According to r²SCAN, La3Ag6In5 (No. 71) has a R at λ = 450 nm of 52 %, a R at λ = 550 nm of 57 %, a R at λ = 633 nm of 55 % and a R at λ = 650 nm of 55 %. According to r²SCAN, Sc3MgPt4 (No. 123) has a R at λ = 450 nm of 28 %, a R at λ = 550 nm of 56 %, a R at λ = 633 nm of 72 % and a R at λ = 650 nm of 74 %. According to r²SCAN, TiPd6Hg (No. 123) has a R at λ = 450 nm of 66 %, a R at λ = 550 nm of 67 %, a R at λ = 633 nm of 64 % and a R at λ = 650 nm of 62 %. At the r²SCAN level, La2NiGa12 (P4/nbm) shows a R at λ = 450 nm of 61 %, a R at λ = 550 nm of 58 %, a R at λ = 633 nm of 58 % and a R at λ = 650 nm of 58 %. At the r²SCAN level, ScHf4P5 (No. 166) shows a R at λ = 450 nm of 36 %, a R at λ = 550 nm of 36 %, a R at λ = 633 nm of 38 % and a R at λ = 650 nm of 39 %. According to r²SCAN, TiNbCu (No. 129) has a R at λ = 450 nm of 57 %, a R at λ = 550 nm of 57 %, a R at λ = 633 nm of 62 % and a R at λ = 650 nm of 62 %. According to r²SCAN, Hf4GaC2Te (No. 187) has a R at λ = 450 nm of 41 %, a R at λ = 550 nm of 45 %, a R at λ = 633 nm of 53 % and a R at λ = 650 nm of 54 %. At the r²SCAN level, LiCaGa4 (No. 187) shows a R at λ = 450 nm of 57 %, a R at λ = 550 nm of 56 %, a R at λ = 633 nm of 58 % and a R at λ = 650 nm of 57 %. At the r²SCAN level, CaTi2Rh2 (I4/mmm) shows a R at λ = 450 nm of 43 %, a R at λ = 550 nm of 42 %, a R at λ = 633 nm of 48 % and a R at λ = 650 nm of 48 %. According to r²SCAN, ErNiIn (P-62m) has a R at λ = 450 nm of 48 %, a R at λ = 550 nm of 53 %, a R at λ = 633 nm of 50 % and a R at λ = 650 nm of 51 %. According to r2SCAN+rVV10, TaMo2Se6 (No. 12) has a R at λ = 450 nm of 36 %, a R at λ = 550 nm of 35 %, a R at λ = 633 nm of 35 % and a R at λ = 650 nm of 36 %. According to r²SCAN, CaCu5-type GdFe5 (P6/mmm) has a R at λ = 450 nm of 52 %, a R at λ = 550 nm of 53 %, a R at λ = 633 nm of 54 % and a R at λ = 650 nm of 55 %. At the r²SCAN level, LiAg3Ir2O6 (No. 12) shows a R at λ = 450 nm of 33 %, a R at λ = 550 nm of 30 %, a R at λ = 633 nm of 29 % and a R at λ = 650 nm of 28 %. At the r²SCAN level, CaPt6Al12 (No. 166) shows a R at λ = 450 nm of 55 %, a R at λ = 550 nm of 55 %, a R at λ = 633 nm of 54 % and a R at λ = 650 nm of 54 %. At the r²SCAN level, ScRuCuIn (Pmmm) shows a R at λ = 450 nm of 45 %, a R at λ = 550 nm of 48 %, a R at λ = 633 nm of 49 % and a R at λ = 650 nm of 50 %. According to r²SCAN, Sc4ZnSnO (Cmcm) has a R at λ = 450 nm of 42 %, a R at λ = 550 nm of 47 %, a R at λ = 633 nm of 49 % and a R at λ = 650 nm of 49 %. According to r2SCAN+rVV10, Sn6Se5S (No. 12) has a R at λ = 450 nm of 68 %, a R at λ = 550 nm of 62 %, a R at λ = 633 nm of 60 % and a R at λ = 650 nm of 60 %. According to r²SCAN, La4Ge2N (No. 64) has a R at λ = 450 nm of 42 %, a R at λ = 550 nm of 43 %, a R at λ = 633 nm of 40 % and a R at λ = 650 nm of 39 %. According to r²SCAN, LaRuCuGa2 (P4/nmm) has a R at λ = 450 nm of 49 %, a R at λ = 550 nm of 57 %, a R at λ = 633 nm of 62 % and a R at λ = 650 nm of 63 %. According to r²SCAN, Ni2GaAs (No. 14) has a R at λ = 450 nm of 48 %, a R at λ = 550 nm of 53 %, a R at λ = 633 nm of 56 % and a R at λ = 650 nm of 56 %. According to r²SCAN, Sc6Ni5Ge (Immm) has a R at λ = 450 nm of 41 %, a R at λ = 550 nm of 35 %, a R at λ = 633 nm of 34 % and a R at λ = 650 nm of 34 %. According to r2SCAN+rVV10, 1T-VS2 (P-3m1) has a R at λ = 450 nm of 32 %, a R at λ = 550 nm of 44 %, a R at λ = 633 nm of 42 % and a R at λ = 650 nm of 42 %. At the r²SCAN level, ScNi9Al2 (No. 123) shows a R at λ = 450 nm of 56 %, a R at λ = 550 nm of 66 %, a R at λ = 633 nm of 66 % and a R at λ = 650 nm of 66 %. According to r²SCAN, ScZrAl2 (No. 47) has a R at λ = 450 nm of 48 %, a R at λ = 550 nm of 51 %, a R at λ = 633 nm of 52 % and a R at λ = 650 nm of 52 %. At the r²SCAN level, Cs2Mg5Sn3 (No. 139) shows a R at λ = 450 nm of 53 %, a R at λ = 550 nm of 56 %, a R at λ = 633 nm of 53 % and a R at λ = 650 nm of 52 %. According to r²SCAN, gamma-MoC has a R at λ = 450 nm of 55 %, a R at λ = 550 nm of 49 %, a R at λ = 633 nm of 47 % and a R at λ = 650 nm of 47 %. At the r²SCAN level, LaCu3Al2 (Cmmm) shows a R at λ = 450 nm of 57 %, a R at λ = 550 nm of 55 %, a R at λ = 633 nm of 55 % and a R at λ = 650 nm of 56 %. At the r²SCAN level, Ti8Mo2Rh (No. 12) shows a R at λ = 450 nm of 54 %, a R at λ = 550 nm of 55 %, a R at λ = 633 nm of 59 % and a R at λ = 650 nm of 59 %. At the r²SCAN level, Ca3Mg4Zn4 (No. 71) shows a R at λ = 450 nm of 73 %, a R at λ = 550 nm of 74 %, a R at λ = 633 nm of 69 % and a R at λ = 650 nm of 68 %. According to r²SCAN, La2Rh3PdSb4 (No. 115) has a R at λ = 450 nm of 36 %, a R at λ = 550 nm of 44 %, a R at λ = 633 nm of 41 % and a R at λ = 650 nm of 41 %. At the r²SCAN level, VCr4Al (No. 123) shows a R at λ = 450 nm of 53 %, a R at λ = 550 nm of 51 %, a R at λ = 633 nm of 53 % and a R at λ = 650 nm of 53 %. According to r²SCAN, Rh7Sn3B2 (No. 65) has a R at λ = 450 nm of 51 %, a R at λ = 550 nm of 56 %, a R at λ = 633 nm of 60 % and a R at λ = 650 nm of 61 %.